First-principles data

InMnLi$_2$ (F-43m, no. 216) | r2SCAN meta-GGA | largest local moment: 4.21 Bohr magnetons | saturation magnetization: 0.67 T | absolute value of the spin polarization at E$_F$: 77 % | min(E$_{non}$-FM) − E$_{FM}$: 38.6 meV per magnetic atom
CoNiO$_2$ (P4/mmm, no. 123) | r2SCAN meta-GGA | largest local moment: 2.50 Bohr magnetons | saturation magnetization: 0.00 T | min(E$_{non}$-FM) − E$_{FM}$: -211 meV per magnetic atom
CoLi$_2$F$_6$ (P4$_2$/mnm, no. 136) | r2SCAN+U | largest local moment: 0.89 Bohr magnetons | saturation magnetization: 0.00 T | min(E$_{non}$-FM) − E$_{FM}$: -1 meV per magnetic atom
lead nickelate (PbNiO$_3$) (R-3, no. 148) | r2SCAN+U | largest local moment: 1.70 Bohr magnetons | saturation magnetization: 0.00 T | min(E$_{non}$-FM) − E$_{FM}$: -4 meV per magnetic atom
Mn$_2$MgCs$_2$Te$_4$ (P4$_2$/nnm, no. 134) | r2SCAN+rVV10 | largest local moment: 4.32 Bohr magnetons | saturation magnetization: 0.00 T | min(E$_{non}$-FM) − E$_{FM}$: -79 meV per magnetic atom
SnCoTiY (F-43m, no. 216) | r2SCAN meta-GGA | largest local moment: 1.82 Bohr magnetons | saturation magnetization: 0.28 T | absolute value of the spin polarization at E$_F$: 73 %
CrNi6Sb (Fm-3m) | DFT (PBE) | largest local moment: 2.51 Bohr magnetons | saturation magnetization: 0.33 T | absolute value of the spin polarization at E$_F$: 62 % | min(E$_{non}$-FM) − E$_{FM}$: 109 meV per magnetic atom
CoScGe (P-62m, no. 189) | r2SCAN meta-GGA (remark: the magnetic order is undecided) | largest local moment: 1.50 Bohr magnetons | saturation magnetization: 0.00 T | absolute value of the spin polarization at E$_F$: 0.0 % | min(E$_{non}$-FM) − E$_{FM}$: -36 meV per magnetic atom
GeVO$_3$ (R-3, no. 148) | r2SCAN+U | largest local moment: 2.17 Bohr magnetons | saturation magnetization: 0.00 T | min(E$_{non}$-FM) − E$_{FM}$: -224 meV per magnetic atom
SrMoF6 (Fm-3m) | r2SCAN+U | largest local moment: 1.10 Bohr magnetons | saturation magnetization: 0.00 T | min(E$_{non}$-FM) − E$_{FM}$: -1 meV per magnetic atom
Mn2Pt3O8 (C2/m) | r2SCAN+U+rVV10 | largest local moment: 4.04 Bohr magnetons | saturation magnetization: 0.00 T | min(E$_{non}$-FM) − E$_{FM}$: -10 meV per magnetic atom
V3MoO8 (Cmmm) | r2SCAN meta-GGA | largest local moment: 1.19 Bohr magnetons | saturation magnetization: 0.48 T | min(E$_{non}$-FM) − E$_{FM}$: 87 meV per magnetic atom
Fe$_5$Li$_2$S$_8$ (P2, no. 3) | r2SCAN+rVV10 | largest local moment: 3.40 Bohr magnetons | saturation magnetization: 0.16 T
CaMnScO4 (C2) | r2SCAN+U+rVV10 | largest local moment: 3.31 Bohr magnetons | saturation magnetization: 0.00 T | min(E$_{non}$-FM) − E$_{FM}$: -5 meV per magnetic atom
La5Mn2Si2H10 (I4/mmm) | r2SCAN meta-GGA | largest local moment: 3.60 Bohr magnetons | saturation magnetization: 0.00 T | absolute value of the spin polarization at E$_F$: 0.0 % | min(E$_{non}$-FM) − E$_{FM}$: -266.5 meV per magnetic atom
antiperovskite InCe$_3$N | r2SCAN meta-GGA (remark: the magnetic order is undecided) | largest local moment: 0.83 Bohr magnetons | saturation magnetization: 0.00 T | absolute value of the spin polarization at E$_F$: 0.0 % | min(E$_{non}$-FM) − E$_{FM}$: 0.0 meV per magnetic atom